{"formula": "molybdenum nickel boride (MoNiB2)", "sg": "No. 62", "xc": "DFT-r2SCAN", "ΔH_f [eV per atom]": -0.39}
{"formula": "vanadium indium nitride (V3InN)", "sg": "No. 221", "xc": "DFT-r2SCAN", "ΔH_f [eV per atom]": -0.58}
{"formula": "C5H8ClN5O6", "sg": "No. 2", "xc": "r2SCAN + SOC", "spin-orbit-induced spin splitting in the valence band [meV]": 0.00, "valence-band linear Rashba/Dresselhaus spin-splitting coefficient [eV Å]": 0.00, "SOC-induced conduction-band spin splitting [meV]": 0.00, "spin-splitting coefficient α for conduction electrons [eV Å]": 0.00}
{"formula": "O16P3VZn6", "sg": "No. 1", "xc": "DFT-r2SCAN", "hull distance [meV per atom]": 5, "cohesive energy per atom [eV per atom]": 4.79, "mass density [g/cm³]": 3.91}
{"formula": "Heusler Cu2HfAl", "sg": "Fm-3m", "xc": "DFT-r2SCAN", "mean energy for a set of vacant lattice sites [eV]": 0.52}
{"formula": "Fm-3m Ba2MgWO6(110) on I-42d CuInSe2(110)", "xc": "r2SCAN+rVV10 with HSE06 band edges", "valence band offset E_v(Ba2MgWO6) − E_v(CuInSe2) [eV]": -2.51, "conduction band offset E_c(Ba2MgWO6) − E_c(CuInSe2) [eV]": 1.03}
{"formula": "SrY2PdO6", "sg": "P21/c", "xc": "DFT-r2SCAN", "r2SCAN band gap without spin-orbit coupling [eV]": 2.07}
{"formula": "KLiReF6", "sg": "P-31c", "xc": "DFT-r2SCAN", "V_zz at the K nucleus [×10²¹ V/m²]": -2.10, "quadrupole asymmetry parameter for potassium": 0.00, "abs(C_Q) for K [MHz]": 3.06, "highest K NQR frequency [MHz]": 1.53, "V_zz at the Li nucleus [×10²¹ V/m²]": -0.009, "quadrupole asymmetry parameter for lithium": 0.00}
{"formula": "barium zirconium sulfide (Ba6ZrS8)", "sg": "No. 225", "case": "temp. 600 K", "xc": "r2SCAN+rVV10", "phonon thermal conductivity (κ_ph) [W/(m K)]": 1.4, "isotopically pure κ_ph [W/(m K)]": 1.4, "lattice thermal conductivity including grain-boundary scattering (100 nm grains) [W/(m K)]": 0.96, "lattice thermal diffusivity [mm²/s]": 1.1, "isochoric heat capacity Cv [MJ/(m³ K)]": 1.25, "heat-capacity-weighted anharmonic phonon linewidth as a percentage of frequency": 6.2}
{"formula": "lanthanum palladium silicide (La2Pd3Si)", "sg": "No. 25", "xc": "DFT-r2SCAN", "line resistivity at 8 nm linewidth and 300 K (square cross-section, r2SCAN with any spin-orbit coupling correction) [μΩ·cm]": 76.4, "electron transport relaxation time τ_tr at 300 K (Drude model, r2SCAN, incl. any SOC correction) [fs]": 6.5, "phonon-limited resistivity at 77 K from the Ziman formula (r2SCAN, including any spin-orbit correction) [μΩ·cm]": 14.12, "plasma energy ħω_p (r2SCAN) [eV]": 3.33, "relative increase in electron-phonon resistivity with temperature at 300 K in r²SCAN (spin-orbit correction included, if any) [% per K]": 0.346, "ρ_max/ρ_min over directions (r2SCAN, SOC-corrected where applicable)": 1.49}
{"formula": "NaSc2S3", "sg": "P-3m1", "xc": "r2SCAN, for the best-conducting or the mean polarisation", "photon energy at which the interband ε_2 reaches 1 for the best-conducting or the mean polarization [eV]": 1.03, "lowest plasmon energy for the most conductive or the average polarisation [eV]": 1.69}
{"formula": "rubidium osmium oxide (Rb4OsO4)", "sg": "No. 87", "xc": "DFT-r2SCAN", "hull distance [meV per atom]": 0.0, "cohesive energy per atom [eV per atom]": 3.91, "mass density [g/cm³]": 5.29, "spin-orbit-corrected formation energy per atom [eV per atom]": -1.412}